Computed values

Crystal, Space group, Theory, Unit cell volume (Z = 2) [Å³]
Ag2AuIn, I-4m2, r2SCAN, 146.7